First-principles data

At the the study of adsorption in HSE06 (starting from r²SCAN's structures) level, a (010)-oriented surface of Sc$_2$PtAs in Cmcm shows an energy of oxygen adsorption with the Heyd–Scuseria–Ernzerhof (HSE06) functional of 0.18 eV.
At the the study of adsorption in HSE06 (starting from r²SCAN's structures) level, a (10$\bar{1}$4)-oriented surface of Sc$_2$GeTe in R$\bar{3}$m shows an energy of oxygen adsorption with the Heyd–Scuseria–Ernzerhof (HSE06) functional of -0.735 eV.